DFT results

Task: estimate the r²SCAN+U result for Ba3Fe2NbO9 (P-3m1).
Answer: unit cell volume 195.9 Å³ and number of formula units Z 1

Task: estimate the SevenNet-0 (machine-learned potential) result for 1T-NiTe2 (P-3m1).
Answer: unit cell volume 69.66 Å³ and number of atoms in the cell 3

Q: What does SevenNet-0 (machine-learned potential) give for Sr5TeS3Se (Cm)?
A: The unit cell volume (20 atoms) is 612.2 Å³.

Task: estimate the r²SCAN result for ZrCo4In (F-43m).
Answer: unit cell volume (24 atoms) 335.5 Å³

Task: estimate the r²SCAN result for LuHf2Ta4N8 (Cmcm).
Answer: unit cell volume (60 atoms) 676.2 Å³

Task: estimate the EAM (force field) result for Ta3W2Mo3 (Imm2).
Answer: unit cell volume (16 atoms) 264.2 Å³

Task: estimate the r²SCAN result for NbS (P-6m2).
Answer: unit cell volume 31.26 Å³, number of atoms in the cell 2 and volume per atom 15.63 Å³

Task: estimate the PET-OMAD-S (machine-learned potential) result for CsCl-type CuY.
Answer: unit cell volume (2 atoms) 40.14 Å³

Task: estimate the r²SCAN result for LuIn2GaO6 (R3).
Answer: unit cell volume (hexagonal axes, 30 atoms) 362.6 Å³ and volume per atom 12.09 Å³

Q: What does PBEsol give for CsKSnCl6 (I-4m2)?
A: The unit cell volume is 524.4 Å³ and the number of atoms in the cell is 18.

Q: What does HSE06 give for Rb2Na2HfTe4 (C222)?
A: The unit cell volume is 788.9 Å³ and the number of formula units Z is 2.

Q: What does SevenNet-l3i5+D3(BJ) (machine-learned potential) give for ordered Ga0.5Al0.5P (P3m1)?
A: The unit cell volume (4 atoms) is 80.79 Å³ and the volume per atom is 20.20 Å³.

Q: What does LDA give for WTa3C4 (Amm2)?
A: The unit cell volume is 213.0 Å³, the number of atoms in the cell is 16 and the volume per atom is 13.31 Å³.

Task: estimate the HISS result for Ti2Al5 (C2/m).
Answer: unit cell volume (14 atoms) 220.5 Å³

Task: estimate the r²SCAN result for Sr2TmTaO6 (Imm2).
Answer: unit cell volume (20 atoms) 284.4 Å³ and volume per atom 14.22 Å³

Task: estimate the r²SCAN+rVV10 result for MgPd2Si (Cmcm).
Answer: unit cell volume 241.6 Å³ and number of formula units Z 4